{"compound": "Ti2Mo4In", "space_group": "I4/mmm", "method": "the learned potential PET-MAD, at its own relaxed structure and not DFT's", "volume V after geometry optimisation with a machine-learned force field [Å³ per atom]": 16.65, "ML-potential energy of formation for structures optimised with the same potential [eV atom⁻¹]": -0.137, "ML-potential decomposition energy (negative if stable, all structures relaxed with the same potential) [meV atom⁻¹]": 56}